Calculated properties

crystal; symmetry; theory; result
monoclinic Cl1 Cs1 O3 U1; C2/m; r2SCAN meta-GGA; unit cell volume (Z = 4) 572.6 Å³
orthorhombic ordered Cd0.5Mg0.5S; Pmn21; r2SCAN-L; "unit cell volume 190.6 Å³; number of atoms in the cell 8"
monoclinic Pb2ScNbO6 (lead scandium niobate); P21/c; r2SCAN meta-GGA; unit cell volume (20 atoms) 267.0 Å³
orthorhombic Ir2 Rh3 V3; Immm; r2SCAN meta-GGA; volume of the unit cell (16 atoms) 220.0 Å³
tetragonal Mo3 Ta1 W2; P4mm; PET-OMat-S (machine-learned potential); "unit cell volume (6 atoms) 97.62 Å³; volume per atom 16.27 Å³"
tetragonal ordered Hg0.5Zn0.5Te; P-4m2; Stillinger-Weber (force field); "conventional cell volume 123.7 Å³; number of atoms in the cell 4"
Nb3W3Co6Ni; Cm; PET-OMat-S (machine-learned potential); "volume of the unit cell (Z = 2) 345.3 Å³; volume per atom 13.28 Å³"
Ge3Si; R-3m; SevenNet-0 (machine-learned potential); "unit cell volume (hexagonal axes, 24 atoms) 545.7 Å³; volume per atom 22.74 Å³"
rhombohedral Fe1 Ni2 O6 Ru1; R3; r2SCAN+U; "cell volume V (hexagonal axes, Z = 3) 303.6 Å³; volume per atom 10.12 Å³"
tetragonal Be9 Cu2 Sn1 Te12; P-42m; r2SCAN meta-GGA; unit cell volume (Z = 3) 1737 Å³
monoclinic As1 I1 Se1; P21/c; SCAN; "cell volume V 378.7 Å³; number of formula units Z 4"
LiMgPdSn-type MnCoNiAl; -; MS-PBEl; "unit cell volume 188.2 Å³; number of formula units Z 4"
monoclinic Na2PbO2 (sodium plumbite); C2/c; SCAN; cell volume V (20 atoms) 379.2 Å³
cubic Mg2 Pt1; Fm-3m; DFT-LDA; "unit cell volume 233.3 Å³; number of formula units Z 4; volume per atom 19.44 Å³"
rhombohedral C1 O1 Ti2; R3m; revTPSS; "volume of the unit cell (hexagonal axes) 120.5 Å³; number of atoms in the cell 12"
cervantite (antimony tetroxide); -; r2SCAN meta-GGA; "conventional cell volume 313.0 Å³; number of atoms in the cell 24"
tetragonal As2 La1 Ni1; I-4m2; r2SCAN meta-GGA; "unit cell volume 164.2 Å³; number of atoms in the cell 8"
cubic Cu1 Rh2 V1; Fm-3m; r2SCAN+SOC; cell volume (Z = 4) 207.3 Å³
orthorhombic Cs2 Li4 P1 Sb1; Pmm2; r2SCAN+D4; "conventional cell volume 226.3 Å³; number of formula units Z 1; volume per atom 28.28 Å³"
Ba4Pd4Li3CdZn4; R3m; HSE06 hybrid DFT; "unit cell volume (hexagonal axes) 1230 Å³; number of atoms in the cell 48"
tetragonal Ga8 Ho1 Ni4; I4/mmm; DFT (PBE); "unit-cell volume 379.9 Å³; number of atoms in the cell 26"
tetragonal ordered Mg0.25Hg0.75S; I-42m; r2SCAN meta-GGA; "cell volume V (16 atoms) 401.9 Å³; volume per atom 25.12 Å³"
metacinnabar (mercury sulfide); -; DFT-LDA; "unit cell volume 198.8 Å³; number of atoms in the cell 8; volume per atom 24.85 Å³"
rhombohedral Cl3 H4 N1 Pb1; R3; r2SCAN meta-GGA; volume of the conventional unit cell (hexagonal axes, Z = 3) 526.6 Å³